Task: estimate the r²SCAN result for HfZrN (hafnium zirconium nitride) (P3m1).
Answer: total magnetic moment 0.21 μB per formula unit

Q: What does r2SCAN+rVV10 give for K3AgCd2Cl9 (potassium silver cadmium chloride) (P-3m1)?
A: The total magnetic moment is 0.00 μB per formula unit.

Task: estimate the r²SCAN result for intermetallic Pd4Pt4Sn (I4/mmm).
Answer: total magnetic moment 0.00 μB per formula unit

Task: estimate the PBE result for intermetallic MnTa2W2Cr (C2/m) (remark: another spin order may be lower).
Answer: total magnetic moment 1.22 μB per formula unit

Task: estimate the r2SCAN+rVV10 result for NaGeI3 (R3c).
Answer: total magnetic moment 0.00 μB per formula unit

Q: What does r²SCAN give for L12 TiAl3 (Pm-3m)?
A: The total magnetic moment is 0.00 μB per formula unit.

Task: estimate the r2SCAN+rVV10 result for Cd4TeS3 (Pmn21).
Answer: total magnetic moment 0.00 μB per formula unit

Task: estimate the r²SCAN result for Ba2SrAl6Si2O16 (C2).
Answer: total magnetic moment 0.00 μB per formula unit

Q: What does r2SCAN+U give for Cs2UI4Br2 (P-1)?
A: The total magnetic moment is 2.00 μB per formula unit.

Q: What does PBEsol give for Cs4HgNi3F12 (cesium mercury nickel fluoride) (R-3m) (remark: another spin order may be lower)?
A: The total magnetic moment is 6.0 μB per formula unit.

Task: estimate the r²SCAN result for RbFeInF6 (rubidium iron indium fluoride) (Imma).
Answer: total magnetic moment 0.00 μB per formula unit

Q: What does r²SCAN give for Mg3OsH8 (magnesium osmium hydride) (P-3m1)?
A: The total magnetic moment is 0.00 μB per formula unit.

Q: What does BEEF-vdW give for FeNi7 (P-6m2)?
A: The total magnetic moment is 6.90 μB per formula unit.

Q: What does r²SCAN give for MnNiGe (F-43m)?
A: The total magnetic moment is 3.39 μB per formula unit.

Task: estimate the r²SCAN result for Bi2VO5 (bismuth vanadium oxide) (Cmc21).
Answer: total magnetic moment 1.00 μB per formula unit

Q: What does PBEsol give for Ir13Al12Si16 (iridium aluminum silicide) (Pm-3m)?
A: The total magnetic moment is 0.00 μB per formula unit.

Q: What does r2SCAN+rVV10 give for Rb3In2As3 (rubidium indium arsenide) (P-62m)?
A: The total magnetic moment is 0.00 μB per formula unit.

Task: estimate the r²SCAN result for intermetallic TiNb2Mo (F-43m) (remark: the magnetic order is undecided).
Answer: total magnetic moment 0.00 μB per formula unit

Q: What does HSE06+D3 give for Al4GeSb2Te (I-42m)?
A: The total magnetic moment is 0.00 μB per formula unit.

Task: estimate the TASK result for VNb2Cr2N5 (vanadium niobium chromium nitride) (Imm2) (remark: another spin order may be lower).
Answer: total magnetic moment 6.97 μB per formula unit

Task: estimate the r²SCAN result for TaFeCo2As2 (tantalum iron cobalt arsenide) (Pmc21) (remark: another spin order may be lower).
Answer: total magnetic moment 4.63 μB per formula unit

Task: estimate the r²SCAN result for Zr3Si4Se (Pmmn).
Answer: total magnetic moment 0.00 μB per formula unit

Task: estimate the TPSS result for YV2O6 (P-31m) (remark: another spin order may be lower).
Answer: total magnetic moment 1.00 μB per formula unit

Task: estimate the r²SCAN result for intermetallic MgCr2Pd9 (I4/mmm) (remark: not the ground state).
Answer: total magnetic moment 6.45 μB per formula unit